Simulation summary

r²SCAN+rVV10 predicts that Ca₆TeSe₅ (C2/m, No. 12) has a vibrational free energy at 50 K of 27 meV per atom, a vibrational free energy at 100 K of 23 meV per atom, a vibrational free energy at 200 K of 3 meV per atom, a vibrational free energy at 298 K of -29 meV per atom, a vibrational free energy at 600 K of -169 meV per atom and a vibrational free energy at 1000 K of -415 meV per atom. r²SCAN+rVV10 gives FrZnBr₃ (C2/m, No. 12) an energy above the ground-state hull of 0.0 meV per atom, a volumetric mass density of 4.96 g/cm^3 and a SOC-corrected formation energy of -1.455 eV per atom. r2SCAN gives ScZrCo₂Al (Imm2, No. 44) a Curie–Weiss temperature of 196 K. r²SCAN+U shifted to the HSE06 gap gives Ba₅Co₄MnO₁₄ (P2₁, No. 4) a n∞ of 2.30, an electronic contribution to the dielectric constant of 5.31, a RI at 589 nm of 2.54, an optical birefringence (λ → ∞) of 0.109, a Δn at 589 nm of 0.197 and a photon energy hν at the 1 per micron onset of direct absorption of 1.90 eV.